DFT results

At the MS-B86bl level, Ti3Pd2PtGe2Si (space group Amm2) shows a volume of the conventional unit cell (18 atoms) of 273.5 Å³.
At the r2SCAN+rVV10 level, MoNb₃CN₂ (space group Immm, No. 71) shows a cell volume V (14 atoms) of 164.1 Å³.
At the PBEsol level, ScCoC$_2$ (space group P4/nmm, #129) shows a cell volume of 78.59 Å³ and a number of formula units Z of 2.
At the r2SCAN level, LaSn (space group Cmcm, #63) shows a volume of the unit cell (8 atoms) of 258.3 Å³ and a volume per atom of 32.29 Å³.